DFT results

According to PET-MAD-S 1.6+D3(BJ) (machine-learned potential), tetragonal Hg3 Se4 Zn1 (No. 121) has a volume of the conventional unit cell of 436.8 Å³, a number of formula units Z of 2 and a volume per atom of 27.30 Å³.

According to r2SCAN+D4, IF3 (Pnma) has a volume of the unit cell (Z = 4) of 269.1 Å³.

At the r2SCAN level, triclinic ZnTiO$_3$ (zinc metatitanate) (No. 2) shows a unit cell volume (Z = 2) of 141.1 Å³.

At the MACE-MPA-0 (machine-learned potential) level, ScCuOS (Pmm2) shows a unit cell volume (4 atoms) of 58.98 Å³.

At the WC level, rhombohedral Hf1 O3 Zn1 (No. 161) shows a unit cell volume (hexagonal axes, 30 atoms) of 345.4 Å³ and a volume per atom of 11.51 Å³.

At the OFR2 level, tetragonal Al2 Ga1 Zr1 (No. 139) shows a cell volume V of 137.6 Å³ and a number of formula units Z of 2.

At the r2SCAN+U+rVV10 level, monoclinic VO$_2$F (vanadium dioxyfluoride) (No. 14) shows a unit cell volume (16 atoms) of 183.4 Å³.

At the SevenNet-0 (machine-learned potential) level, monoclinic Ge1 O8 Si2 Sn1 (No. 10) shows a conventional cell volume (12 atoms) of 114.6 Å³ and a volume per atom of 9.552 Å³.

According to PBEsol, cubic GaNbO$_4$ (gallium niobate) (No. 216) has a conventional cell volume of 599.2 Å³, a number of formula units Z of 4 and a volume per atom of 24.97 Å³.

At the PBEsol level, HfAg (Pmma) shows a cell volume V of 74.89 Å³, a number of atoms in the cell of 4 and a volume per atom of 18.72 Å³.

According to r2SCAN, orthorhombic Be1 Cs2 S2 (No. 72) has a conventional cell volume (Z = 4) of 594.8 Å³.

According to r2SCAN+rVV10, monoclinic Ga16 In15 Ru1 Sb32 (No. 5) has a unit cell volume (Z = 2) of 3991 Å³.

At the rSCAN level, tetragonal Ag1 Rh2 Si1 (No. 123) shows a unit cell volume (Z = 1) of 56.88 Å³ and a volume per atom of 14.22 Å³.

At the HSE06 level, orthorhombic Ca1 Ga1 Ir2 Y1 (No. 44) shows a cell volume (10 atoms) of 201.6 Å³.

According to r2SCAN+rVV10, high-temperature hexagonal barium monoaluminate has a unit cell volume of 206.4 Å³ and a number of atoms in the cell of 14.

At the r2SCAN level, orthorhombic Al3 Fe4 Hf4 In1 Ir2 Rh2 (No. 42) shows a volume of the conventional unit cell of 946.1 Å³ and a number of atoms in the cell of 64.